Simulation summary

Task: estimate the PBEsol+DMFT result for NbMo5 (space group Cmmm).
Answer: Sommerfeld constant 8.322 mJ/(mol K²)

Task: estimate the PBEsol+DMFT result for the (110) surface of ScNiCu (space group I4mm) (11.3 Å film).
Answer: Sommerfeld constant 6.111 mJ/(mol K²)